| Compound | Symmetry | Method | Calculated VBM–CBM gap [eV] |
|---|---|---|---|
| As$_2$Mg$_4$PRb | P4/mmm | hybrid DFT (HSE06) | 1.84 |